Computed values

Al2GeO4 in Ama2 / r2SCAN / vibrational contribution to the free energy at 50 K 81 meV/atom / vibrational contribution to the free energy at 100 K 79 meV/atom / vibrational contribution to the free energy at 200 K 72 meV/atom / vibrational contribution to the free energy at 298 K 58 meV/atom / vibrational contribution to the free energy at 600 K -18 meV/atom / vibrational contribution to the free energy at 1000 K -173 meV/atom
GdPd2Si2 in I4/mmm, #139 / r2SCAN / vibrational contribution to the free energy at 50 K 34 meV/atom / vibrational contribution to the free energy at 100 K 31 meV/atom / vibrational contribution to the free energy at 200 K 12 meV/atom / vibrational contribution to the free energy at 298 K -16 meV/atom / vibrational contribution to the free energy at 600 K -146 meV/atom / vibrational contribution to the free energy at 1000 K -378 meV/atom
Mn2Hf3S8 in C2/m, #12 / r2SCAN / vibrational contribution to the free energy at 50 K 37 meV/atom / vibrational contribution to the free energy at 100 K 33 meV/atom / vibrational contribution to the free energy at 200 K 16 meV/atom / vibrational contribution to the free energy at 298 K -11 meV/atom / vibrational contribution to the free energy at 600 K -136 meV/atom / vibrational contribution to the free energy at 1000 K -361 meV/atom
Ti8ON4 in P-4m2, #115 / r2SCAN / vibrational contribution to the free energy at 50 K 66 meV/atom / vibrational contribution to the free energy at 100 K 65 meV/atom / vibrational contribution to the free energy at 200 K 58 meV/atom / vibrational contribution to the free energy at 298 K 43 meV/atom / vibrational contribution to the free energy at 600 K -38 meV/atom / vibrational contribution to the free energy at 1000 K -202 meV/atom
marcasite-type CrSb2 / r2SCAN / vibrational contribution to the free energy at 50 K 27 meV/atom / vibrational contribution to the free energy at 100 K 22 meV/atom / vibrational contribution to the free energy at 200 K 0.0 meV/atom / vibrational contribution to the free energy at 298 K -33 meV/atom / vibrational contribution to the free energy at 600 K -179 meV/atom / vibrational contribution to the free energy at 1000 K -431 meV/atom
Sr7Y6SF30 in R-3, #148 / r2SCAN / vibrational contribution to the free energy at 50 K 45 meV/atom / vibrational contribution to the free energy at 100 K 43 meV/atom / vibrational contribution to the free energy at 200 K 30 meV/atom / vibrational contribution to the free energy at 298 K 8 meV/atom / vibrational contribution to the free energy at 600 K -101 meV/atom / vibrational contribution to the free energy at 1000 K -303 meV/atom
NaV(SO4)2 in C2/m, #12 / r2SCAN+U / vibrational contribution to the free energy at 50 K 92 meV/atom / vibrational contribution to the free energy at 100 K 90 meV/atom / vibrational contribution to the free energy at 200 K 81 meV/atom / vibrational contribution to the free energy at 298 K 66 meV/atom / vibrational contribution to the free energy at 600 K -11 meV/atom / vibrational contribution to the free energy at 1000 K -165 meV/atom
BaPdV2O8 in P-3, #147 / r2SCAN / vibrational contribution to the free energy at 50 K 72 meV/atom / vibrational contribution to the free energy at 100 K 70 meV/atom / vibrational contribution to the free energy at 200 K 60 meV/atom / vibrational contribution to the free energy at 298 K 42 meV/atom / vibrational contribution to the free energy at 600 K -46 meV/atom / vibrational contribution to the free energy at 1000 K -218 meV/atom
LaNiSi2 in Cmcm, #63 / r2SCAN / vibrational contribution to the free energy at 50 K 39 meV/atom / vibrational contribution to the free energy at 100 K 36 meV/atom / vibrational contribution to the free energy at 200 K 22 meV/atom / vibrational contribution to the free energy at 298 K -3 meV/atom / vibrational contribution to the free energy at 600 K -120 meV/atom / vibrational contribution to the free energy at 1000 K -334 meV/atom
CuFeAsO6 in C2/c, #15 / r2SCAN+U / vibrational contribution to the free energy at 50 K 77 meV/atom / vibrational contribution to the free energy at 100 K 76 meV/atom / vibrational contribution to the free energy at 200 K 69 meV/atom / vibrational contribution to the free energy at 298 K 57 meV/atom / vibrational contribution to the free energy at 600 K -17 meV/atom / vibrational contribution to the free energy at 1000 K -168 meV/atom
eitelite Na2Mg(CO3)2 / r2SCAN / vibrational contribution to the free energy at 50 K 98 meV/atom / vibrational contribution to the free energy at 100 K 97 meV/atom / vibrational contribution to the free energy at 200 K 89 meV/atom / vibrational contribution to the free energy at 298 K 74 meV/atom / vibrational contribution to the free energy at 600 K -3 meV/atom / vibrational contribution to the free energy at 1000 K -154 meV/atom
Sr2CoTeO6 in P21/c, #14 / r2SCAN+U / vibrational contribution to the free energy at 50 K 59 meV/atom / vibrational contribution to the free energy at 100 K 57 meV/atom / vibrational contribution to the free energy at 200 K 46 meV/atom / vibrational contribution to the free energy at 298 K 27 meV/atom / vibrational contribution to the free energy at 600 K -69 meV/atom / vibrational contribution to the free energy at 1000 K -253 meV/atom
hexagonal antiperovskite Ba3SbN in P63/mmc / r2SCAN+rVV10 / vibrational contribution to the free energy at 50 K 22 meV/atom / vibrational contribution to the free energy at 100 K 14 meV/atom / vibrational contribution to the free energy at 200 K -16 meV/atom / vibrational contribution to the free energy at 298 K -57 meV/atom / vibrational contribution to the free energy at 600 K -226 meV/atom / vibrational contribution to the free energy at 1000 K -510 meV/atom
CoTiO3 in R-3 / r2SCAN+U / vibrational contribution to the free energy at 50 K 68 meV/atom / vibrational contribution to the free energy at 100 K 68 meV/atom / vibrational contribution to the free energy at 200 K 60 meV/atom / vibrational contribution to the free energy at 298 K 46 meV/atom / vibrational contribution to the free energy at 600 K -33 meV/atom / vibrational contribution to the free energy at 1000 K -194 meV/atom
YCuS2 in P2/m, #10 / r2SCAN / vibrational contribution to the free energy at 50 K 35 meV/atom / vibrational contribution to the free energy at 100 K 31 meV/atom / vibrational contribution to the free energy at 200 K 14 meV/atom / vibrational contribution to the free energy at 298 K -14 meV/atom / vibrational contribution to the free energy at 600 K -141 meV/atom / vibrational contribution to the free energy at 1000 K -369 meV/atom
La(SH)3 in P63/m, #176 / r2SCAN / vibrational contribution to the free energy at 50 K 110 meV/atom / vibrational contribution to the free energy at 100 K 108 meV/atom / vibrational contribution to the free energy at 200 K 95 meV/atom / vibrational contribution to the free energy at 298 K 75 meV/atom / vibrational contribution to the free energy at 600 K -22 meV/atom / vibrational contribution to the free energy at 1000 K -201 meV/atom